crystal  space group  theory  volume of the unit cell (Z = 4) [Å³]
YCu2Te3  C2/m  HSE06  663.1